DFT results

## In2(CN2)3 in R-3c
r²SCAN, on the structure from HSE06, of the electrons alone, at long wavelengths results
n_r2SCAN: 1.950
r²SCAN-calculated refractive index anisotropy Δn: 0.573